Simulation summary

Task: estimate the DFT (r2SCAN) result for a (11-20)-oriented Cd2Zn3S2Te3 surface (R3m, #160) (4.2 Å thick layer).
Answer: surface energy γ 0.22 J/m²